Computed values

When SeOCl$_{2}$ (space group P2$_{1}$/m, no. 11) is calculated with r2SCAN+rVV10, the cell volume V (8 atoms) is 191.8 Å³. We ran r2SCAN+D4 on In$_{2}$GaN$_{3}$ (space group P3m1, no. 156) and found that its unit-cell volume (6 atoms) is 84.33 Å³. We ran PBE on Ge3Sn3N8 (space group P-6) and found that its volume of the unit cell is 206.0 Å³ and its number of atoms in the cell is 14. We ran r2SCAN+rVV10 on hexagonal antiperovskite LiBa$_{3}$N and found that its cell volume V (Z = 2) is 400.4 Å³ and its volume per atom is 40.04 Å³. We ran PBE on germanium-III and found that its cell volume (12 atoms) is 259.2 Å³ and its volume per atom is 21.60 Å³. We ran PET-OMAD-S (machine-learned potential) on CaAl$_{2}$Ge$_{2}$ (space group P$\bar{3}$m1, no. 164) and found that its unit cell volume (5 atoms) is 105.8 Å³. When InAl$_{5}$As$_{6}$ (space group P3m1, no. 156) is calculated with PBEsol (remark: doubtful), the volume of the unit cell is 284.9 Å³ and the number of formula units Z is 1. We ran GFN1-xTB (tight binding) on 3R-niobium diselenide (remark: doubtful: it relaxed to a cell whose proportions differ from the given one's by over 8%) and found that its cell volume (hexagonal axes, Z = 3) is 158.9 Å³. When Pt$_{2}$Al$_{3}$ (space group P$\bar{3}$m1, no. 164) is calculated with revTPSS, the unit cell volume (5 atoms) is 79.40 Å³. When RuP4 (space group C2/c) is calculated with r²SCAN, the conventional cell volume (Z = 8) is 637.2 Å³. We ran SevenNet-0 (machine-learned potential) on AlGaPAs (space group Cm) and found that its unit cell volume is 533.3 Å³, its number of formula units Z is 6 and its volume per atom is 22.22 Å³. We ran r²SCAN on Gd$_{2}$Ag$_{2}$Zn (space group P4/mbm, no. 127) and found that its cell volume is 233.6 Å³ and its number of atoms in the cell is 10. When Mg$_{2}$SnSiN$_{4}$ (space group I$\bar{4}$2m, no. 121) is calculated with PET-OMat-S (machine-learned potential), the unit cell volume is 198.5 Å³ and the number of atoms in the cell is 16. We ran PBE on W3Re (space group Pm-3n) and found that its conventional cell volume (8 atoms) is 127.9 Å³ and its volume per atom is 15.98 Å³. When HfWTi2Si4 (space group Pmm2) is calculated with MS-B86bl, the unit cell volume is 123.6 Å³ and the number of atoms in the cell is 8. We ran r2SCAN+U on Ca$_{2}$W$_{2}$O$_{7}$ (space group I4$_{1}$/a, no. 88) and found that its unit cell volume is 557.0 Å³ and its number of formula units Z is 4. When HfZr$_{2}$VO$_{8}$ (space group Pmm2, no. 25) is calculated with PBE, the unit cell volume is 132.2 Å³, the number of atoms in the cell is 12 and the volume per atom is 11.02 Å³. We ran r2SCAN+U on MgMn$_{2}$O$_{3}$ (space group P$\bar{3}$m1, no. 164) and found that its unit-cell volume (6 atoms) is 62.52 Å³ and its volume per atom is 10.42 Å³. We ran r²SCAN on Ni$_{4}$AlSi (space group P$\bar{6}$m2, no. 187) and found that its volume of the conventional unit cell (Z = 1) is 65.64 Å³. We ran r²SCAN on Ra$_{2}$InO$_{3}$F (space group P4/nmm, no. 129) and found that its conventional cell volume (Z = 2) is 257.2 Å³ and its volume per atom is 18.37 Å³. We ran GFN1-xTB (tight binding) on WRh7 (space group Fm-3m) and found that its conventional cell volume is 461.2 Å³ and its number of atoms in the cell is 32. When Cu$_{2}$ZnSiS$_{3}$Se (space group Ama2, no. 40) is calculated with PBEsol, the volume of the unit cell is 589.5 Å³, the number of formula units Z is 4 and the volume per atom is 18.42 Å³. When CdHgCl$_{2}$Br$_{2}$ (space group Pm, no. 6) is calculated with PBE+D3(BJ), the cell volume V is 166.5 Å³ and the number of formula units Z is 1. When KAcZr$_{2}$O$_{6}$ (space group Cm, no. 8) is calculated with r²SCAN, the unit-cell volume (Z = 2) is 285.4 Å³. We ran PET-OMAD-S (machine-learned potential) on Cu$_{4}$GeSb$_{3}$ (space group Pm$\bar{3}$m, no. 221) and found that its volume of the conventional unit cell is 147.5 Å³ and its number of atoms in the cell is 8. When Sc$_{2}$NiAl$_{4}$Si$_{2}$ (space group I4/mmm, no. 139) is calculated with r2SCAN+rVV10, the unit-cell volume is 294.3 Å³ and the number of formula units Z is 2. We ran PBEsol on Zn4S3Se (space group P3m1) and found that its unit cell volume (8 atoms) is 160.1 Å³ and its volume per atom is 20.01 Å³. When TaW2Ru (space group F-43m) is calculated with LDA, the volume of the conventional unit cell (Z = 4) is 243.6 Å³ and the volume per atom is 15.23 Å³. We ran r²SCAN on Ti$_{4}$Ru (space group I4/m, no. 87) and found that its unit cell volume is 160.2 Å³ and its number of formula units Z is 2. We ran PBEsol on GaSc$_{3}$O$_{6}$ (space group Cm, no. 8) and found that its cell volume V (20 atoms) is 229.5 Å³. When YMgCo$_{4}$ (space group F$\bar{4}$3m, no. 216) is calculated with PBE, the cell volume V is 346.6 Å³ and the number of atoms in the cell is 24. When ZrTa$_{2}$C$_{3}$ (space group Pmmn, no. 59) is calculated with MACE-MPA-0 (machine-learned potential), the cell volume V (12 atoms) is 140.7 Å³.